First-principles data

BiMnGeO5 (space group C2/c) by r2SCAN+U → Neel temperature 31 K, mean field temperature 55 K, Curie Weiss temperature 35 K, magnon bandwidth 13 meV, fastest magnon speed 1.6 km/s, slowest magnon speed 0.74 km/s
tetragonal InY (space group P4/mmm) by r2SCAN → Neel temperature 145 K, mean field temperature 203 K, Curie Weiss temperature 121 K, magnon bandwidth 645 meV
triclinic As2Cu5O12 (space group P-1) by r2SCAN → Neel temperature 10 K, mean field temperature 15 K, Curie Weiss temperature -6.4 K, magnon bandwidth 9.8 meV, fastest magnon speed 5.6 km/s, slowest magnon speed 2.0 km/s
monoclinic Ba3CrHf2O9 (space group C2/m) by r2SCAN+U → Neel temperature 15 K, mean field temperature 27 K, Curie Weiss temperature -25 K, magnon bandwidth 7.2 meV, fastest magnon speed 4.9 km/s, slowest magnon speed 0.98 km/s
cubic CoIrTaZn (space group F-43m) by r2SCAN → Neel temperature 484 K, mean field temperature 639 K, magnon bandwidth 493 meV, fastest magnon speed 86 km/s
trigonal IrO6PbPd (space group P-31c) by r2SCAN → Neel temperature 101 K, mean field temperature 122 K, Curie Weiss temperature -97 K, magnon bandwidth 28 meV, fastest magnon speed 20 km/s, slowest magnon speed 10 km/s
orthorhombic FeSc2Zr (space group Imm2) by r2SCAN → Neel temperature 312 K, mean field temperature 454 K, Curie Weiss temperature 246 K, magnon bandwidth 216 meV, fastest magnon speed 45 km/s
monoclinic Au2F8Pd (space group P21/c) by r2SCAN → Neel temperature 12 K, mean field temperature 17 K, Curie Weiss temperature -11 K, magnon bandwidth 5.5 meV, fastest magnon speed 3.0 km/s, slowest magnon speed 0.94 km/s
monoclinic CoLi3Ni2O6 (space group C2/m) by r2SCAN+U → Neel temperature 44 K, mean field temperature 57 K, Curie Weiss temperature 24 K, magnon bandwidth 48 meV, fastest magnon speed 7.1 km/s, slowest magnon speed 4.5 km/s
monoclinic Ga2SY4 (space group C2/m) by r2SCAN → Neel temperature 102 K, mean field temperature 129 K, Curie Weiss temperature 77 K, magnon bandwidth 186 meV
orthorhombic SnTi2Zr (space group Cmcm) by r2SCAN (remark: With all its spins parallel, the crystal lies 2.4 meV per spin above this order in r2SCAN, which is far less than in the model. So its spins don't follow the model, and none of these values can be relied on) → Neel temperature 41 K, mean field temperature 134 K, Curie Weiss temperature -122 K, magnon bandwidth 172 meV, fastest magnon speed 63 km/s
tetragonal Al2Cu4ScV (space group P4/mmm) by r2SCAN → Neel temperature 282 K, mean field temperature 377 K, Curie Weiss temperature -407 K, magnon bandwidth 240 meV, fastest magnon speed 86 km/s
SrNb(PO4)2 (space group C2/m) by r2SCAN → Neel temperature 5.1 K, mean field temperature 39 K, Curie Weiss temperature -37 K, magnon bandwidth 21 meV, fastest magnon speed 16 km/s
orthorhombic AuCoO4Rb2 (space group Amm2) by r2SCAN+U → Neel temperature 1.8 K, mean field temperature 6.8 K, Curie Weiss temperature -6.9 K, magnon bandwidth 1.8 meV, fastest magnon speed 1.5 km/s
orthorhombic CsF6NiTl (space group Imma) by r2SCAN+U → Neel temperature 30 K, mean field temperature 84 K, Curie Weiss temperature -84 K, magnon bandwidth 22 meV, fastest magnon speed 12 km/s, slowest magnon speed 3.6 km/s
orthorhombic CoO4P (space group Pna21) by r2SCAN+U → Neel temperature 43 K, mean field temperature 74 K, Curie Weiss temperature -98 K, magnon bandwidth 12 meV, fastest magnon speed 4.4 km/s, slowest magnon speed 2.6 km/s
BaCaFe4O8 (space group P-31m) by r2SCAN → Neel temperature 700 K, mean field temperature 1550 K, Curie Weiss temperature -1420 K, magnon bandwidth 178 meV, fastest magnon speed 49 km/s, slowest magnon speed 6.1 km/s
monoclinic libethenite (Cu2HO5P) by r2SCAN+U → Neel temperature 18 K, mean field temperature 54 K, Curie Weiss temperature -48 K, magnon bandwidth 30 meV, fastest magnon speed 8.5 km/s, slowest magnon speed 2.5 km/s
monoclinic AcCoF6 (space group C2/m) by r2SCAN+U → Neel temperature 12 K, mean field temperature 17 K, Curie Weiss temperature -18 K
monoclinic FLaO4Ru (space group C2/m) by r2SCAN → Neel temperature 21 K, mean field temperature 44 K, Curie Weiss temperature -38 K, magnon bandwidth 14 meV, fastest magnon speed 5.8 km/s, slowest magnon speed 2.7 km/s
SrCoF4 (space group I41/a) by r2SCAN+U → Neel temperature 2.9 K, mean field temperature 4.2 K, Curie Weiss temperature -4.2 K, magnon bandwidth 0.73 meV, fastest magnon speed 0.32 km/s, slowest magnon speed 0.26 km/s
monoclinic Ac2CaCoO6 (space group P21/c) by r2SCAN+U → Neel temperature 1.4 K, mean field temperature 1.8 K, Curie Weiss temperature -0.71 K, magnon bandwidth 1.4 meV, fastest magnon speed 0.55 km/s, slowest magnon speed 0.32 km/s
monoclinic Ca2O6RuY (space group Pc) by r2SCAN → Neel temperature 15 K, mean field temperature 33 K, Curie Weiss temperature -89 K, magnon bandwidth 7.2 meV, fastest magnon speed 3.4 km/s, slowest magnon speed 2.7 km/s; vs measured: Ca2O6RuY (double perovskite, P21/c): Néel temperature 14 K
tetragonal Al3Ni4V (space group P4/mmm) by r2SCAN (remark: The state that began with all its spins parallel has lost its moments, and lies 3.5 meV per spin above this order in r2SCAN, which is far less than parallel spins do in the model. So its spins don't follow the model, and none of these values can be relied on) → Neel temperature 79 K, mean field temperature 100 K, Curie Weiss temperature -97 K, magnon bandwidth 85 meV